With DFT-r2SCAN, we obtain for intermetallic Rh2NbIn [P4/mmm, #123] a distance between the nearest rhodium and niobium atoms of 2.76 Å and a distance between the nearest rhodium and indium atoms of 2.81 Å. Calculations on C_Ge or C_Si at the Si0.5Ge0.5/Si(111) interface (0.65×10¹⁴ per cm²) with DFT-r2SCAN (remark: the alloy is an ordered stand-in) yield a ΔE_seg (bulk Si → interface) of -0.05 eV, an interface segregation energy with respect to a bulk-like site in Si0.5Ge0.5 of -0.09 eV and a shift in band alignment of Si0.5Ge0.5 with respect to silicon of -0.01 eV. Calculations on H on As's site in zinc-blende GaAs [F-43m] (in the growth that favours it most) with r2SCAN with HSE06 band edges yield a defect formation energy at the valence band maximum (q = +2) of 2.15 eV, a defect formation energy at the valence band maximum (q = +1) of 2.73 eV, a defect formation energy at the valence band maximum (q = 0) of 3.04 eV, a defect formation energy at the valence band maximum (q = -1) of 4.17 eV, a defect formation energy at the valence band maximum (q = -2) of 5.02 eV and a defect formation energy at the valence band maximum (q = -3) of 6.82 eV. With DFT-r2SCAN, we obtain for CeDyZn2As2O2 [P4mm] (remark: 4f levels left out) a ρ of 7.19 g/cc and a net magnetic moment excluding Dy 4f moments of 1 μB per formula unit.